Simulation summary

At the SevenNet-l3i5+D3(BJ) (machine-learned potential) level, C₄F₆ (R-3m) shows a volume per atom of 13.0 Å3/atom. According to r2SCAN, ordered Ta₀.₃Nb₀.₇ (C2/m) has a compression modulus of 184 GPa.